Computed values

HfO<sub>2</sub> glass, silicon-for-oxygen substitution, mean over sites by r2SCAN meta-GGA (remark: the same calculation in HSE06 failed its lab check; a learned potential made the glass) → (+2/+1) charge transition level above the VBM 3.11 eV, (+1/0) charge transition level above the VBM 2.89 eV, (0/-1) charge transition level above the VBM 3.68 eV, (-1/-2) charge transition level above the VBM 3.59 eV, (+2/0) charge transition level above the VBM 3.00 eV, (0/-2) charge transition level above the VBM 3.64 eV
monoclinic Pd<sub>4</sub>AgBi (space group C2/m) by r2SCAN meta-GGA → density of states at the Fermi level 0.39 per eV per atom
InAl4SbAs4 (space group R3m), +1% biaxial strain in the (11-20) plane, other dimensions held by r2SCAN meta-GGA (remark: without LO-TO splitting) → ω<sub>max</sub>(Γ) 371 cm^-1
tetragonal CaSc<sub>2</sub>Au<sub>3</sub> (space group P4/mmm) by r2SCAN meta-GGA → abs(C<sub>Q</sub>) for Sc 3.86 MHz, highest NQR transition frequency for Sc 0.828 MHz